Computed values

When Ti2Ge5C7 (R3m) is calculated with PET-OMat-S+D3(BJ) (machine-learned potential), the elastic constant C44 is 59.30 GPa, the Poisson's ratio (Hill average) is 0.270, the longitudinal speed of sound in a polycrystal is 7.418 km/s, the transverse speed of sound in a polycrystal is 4.165 km/s and the elastic Debye temperature is 597.9 K. When WNiCuAl (F-43m) is calculated with DFT-PBEsol, the elastic constant C44 is 93.38 GPa and the Poisson's ratio (Hill average) is 0.409.